Computed values

| compound | space group | functional | remark | result | lab value |
|---|---|---|---|---|---|
| CuV3(PO4)6 | R3 | r2SCAN | - | ΔE_hull 41 meV/atom; crystal binding energy relative to isolated atoms 5.33 eV atom⁻¹; mass density 3.10 g/cm^3 | - |
| Sn(PF6)F | P1 | r²SCAN+rVV10 | - | ΔE_hull 0.0 meV/atom; crystal binding energy relative to isolated atoms 4.21 eV atom⁻¹; mass density 4.23 g/cm^3; ΔHf (incl. SOC) -2.736 eV atom⁻¹ | - |
| RbSrBO3 | P6_3/mmc | r2SCAN | - | ΔE_hull 22 meV/atom; crystal binding energy relative to isolated atoms 5.57 eV atom⁻¹; mass density 4.10 g/cm^3 | - |
| LiGdBr4 | I4_1/a | r²SCAN+rVV10 | - | ΔE_hull 33 meV/atom; crystal binding energy relative to isolated atoms 3.93 eV atom⁻¹; mass density 4.95 g/cm^3 | - |
| CsK2PuCl6 | R3 | r²SCAN+rVV10 | - | ΔE_hull 65 meV/atom; crystal binding energy relative to isolated atoms 3.79 eV atom⁻¹; mass density 3.13 g/cm^3; ΔHf (incl. SOC) -2.359 eV atom⁻¹ | - |
| CuPtCl4 | C2/c | r²SCAN+U+rVV10 | - | ΔE_hull 59 meV/atom; mass density 4.80 g/cm^3; ΔHf (incl. SOC) -0.582 eV atom⁻¹ | - |
| LiPdCl4 | P-1 | r²SCAN+rVV10 | - | ΔE_hull 20 meV/atom; crystal binding energy relative to isolated atoms 3.03 eV atom⁻¹; mass density 3.38 g/cm^3 | - |
| MoMn2P12 | C2/c | r2SCAN | - | ΔE_hull 11 meV/atom; crystal binding energy relative to isolated atoms 3.87 eV atom⁻¹; mass density 4.42 g/cm^3 | - |
| Sr3CaCu2O6 | Cm | r²SCAN+U | - | ΔE_hull 11 meV/atom; mass density 5.20 g/cm^3 | - |
| KBeGaAs2 | C2/m | r2SCAN | - | ΔE_hull 60 meV/atom; crystal binding energy relative to isolated atoms 3.10 eV atom⁻¹; mass density 3.81 g/cm^3 | - |
| BaTa2Se6 | P-31m | r²SCAN+rVV10 | - | ΔE_hull 93 meV/atom; crystal binding energy relative to isolated atoms 5.02 eV atom⁻¹; mass density 6.09 g/cm^3; ΔHf (incl. SOC) -1.116 eV atom⁻¹ | - |
| Cs2KNaSe2 | Ibam | r²SCAN+rVV10 | - | ΔE_hull 21 meV/atom; crystal binding energy relative to isolated atoms 2.82 eV atom⁻¹; mass density 3.76 g/cm^3 | - |
| pyrochlore Sm2Zr2O7 | - | r2SCAN | 4f levels left out | ΔE_hull 0.0 meV/atom; mass density 6.60 g/cm^3 | density = 6490 kg/m³, or 6.49 g/cm³ |
| Li3PaBr8 | R-3m | r²SCAN+rVV10 | - | ΔE_hull 50 meV/atom; crystal binding energy relative to isolated atoms 3.58 eV atom⁻¹; mass density 4.40 g/cm^3; ΔHf (incl. SOC) -1.617 eV atom⁻¹ | - |
| Tl2ReBr2F4 | C2/m | r²SCAN+rVV10 | - | ΔE_hull 41 meV/atom; crystal binding energy relative to isolated atoms 3.84 eV atom⁻¹; mass density 7.26 g/cm^3; ΔHf (incl. SOC) -1.654 eV atom⁻¹ | - |
| K3ScS3 | C2/m | r²SCAN+rVV10 | - | ΔE_hull 28 meV/atom; crystal binding energy relative to isolated atoms 4.01 eV atom⁻¹; mass density 2.02 g/cm^3 | - |
| K5Tl(CO3)Se3 | P-1 | r2SCAN | - | ΔE_hull 0.0 meV/atom; crystal binding energy relative to isolated atoms 3.78 eV atom⁻¹; mass density 3.69 g/cm^3; ΔHf (incl. SOC) -1.472 eV atom⁻¹ | - |
| K2MgI2Br2 | C2/m | r²SCAN+rVV10 | - | ΔE_hull 65 meV/atom; crystal binding energy relative to isolated atoms 3.00 eV atom⁻¹; mass density 3.49 g/cm^3; ΔHf (incl. SOC) -1.626 eV atom⁻¹ | - |
| Na5Cr(PO4)2F2 | P-3 | r²SCAN+U | - | ΔE_hull 0.0 meV/atom; mass density 3.07 g/cm^3 | - |
| turquoise (CuAl6(PO4)4(OH)8·4H2O) | - | r²SCAN+U | - | ΔE_hull 0.0 meV/atom; mass density 2.95 g/cm^3 | density = 2.9 g/cm³ (turquoise, triclinic, calculated from X-ray cell) |
| CuAlO(AsO4) | P21/c | r2SCAN | - | ΔE_hull 0.0 meV/atom; crystal binding energy relative to isolated atoms 4.89 eV atom⁻¹; mass density 3.92 g/cm^3 | density = 3.93 g/cm³ (urusovite, calculated from X-ray cell) |
| CeNpBr6 | C2/m | r²SCAN+rVV10 | - | ΔE_hull 99 meV/atom; crystal binding energy relative to isolated atoms 4.24 eV atom⁻¹; mass density 4.89 g/cm^3 | - |
| CuGa5Se8 | P-42m | r2SCAN | - | ΔE_hull 2 meV/atom; crystal binding energy relative to isolated atoms 3.40 eV atom⁻¹; mass density 5.18 g/cm^3 | - |
| Gd3Sb5O12 | I-43m | r2SCAN | - | ΔE_hull 0.0 meV/atom; crystal binding energy relative to isolated atoms 5.31 eV atom⁻¹; mass density 6.55 g/cm^3; ΔHf (incl. SOC) -2.356 eV atom⁻¹ | - |
| Tl2Sn2Si2O7 | P-3m1 | r2SCAN | - | ΔE_hull 0.0 meV/atom; crystal binding energy relative to isolated atoms 5.13 eV atom⁻¹; mass density 6.22 g/cm^3; ΔHf (incl. SOC) -2.025 eV atom⁻¹ | - |
| Sn2GeSi | I-42d | r2SCAN | - | ΔE_hull 91 meV/atom; crystal binding energy relative to isolated atoms 3.68 eV atom⁻¹; mass density 5.02 g/cm^3; ΔHf (incl. SOC) 0.092 eV atom⁻¹ | - |
| Tl2Pb2NpO6 | C2/m | r2SCAN | - | ΔE_hull 68 meV/atom; crystal binding energy relative to isolated atoms 4.58 eV atom⁻¹; mass density 8.63 g/cm^3; ΔHf (incl. SOC) -1.681 eV atom⁻¹ | - |
| Sr6AsP2I3 | C2/m | r²SCAN+rVV10 | - | ΔE_hull 0.0 meV/atom; crystal binding energy relative to isolated atoms 3.87 eV atom⁻¹; mass density 4.18 g/cm^3; ΔHf (incl. SOC) -1.682 eV atom⁻¹ | - |
| NiSeO4·H2O | C2/c | r²SCAN+U | - | ΔE_hull 0.0 meV/atom; mass density 3.91 g/cm^3 | density = 3.932 g/cm³ (298 K, X-ray density, X-ray powder diffraction) |
| Ruddlesden–Popper Cs3Cd2Cl7 | - | r²SCAN+rVV10 | - | ΔE_hull 0.0 meV/atom; crystal binding energy relative to isolated atoms 3.13 eV atom⁻¹; mass density 3.90 g/cm^3 | - |
| K2AuH5 | I4mm | r2SCAN | - | ΔE_hull 9 meV/atom; crystal binding energy relative to isolated atoms 2.32 eV atom⁻¹; mass density 3.38 g/cm^3; ΔHf (incl. SOC) -0.233 eV atom⁻¹ | - |
| Mg4B6O12S | I-43m | r2SCAN | - | ΔE_hull 0.0 meV/atom; crystal binding energy relative to isolated atoms 6.20 eV atom⁻¹; mass density 2.83 g/cm^3 | - |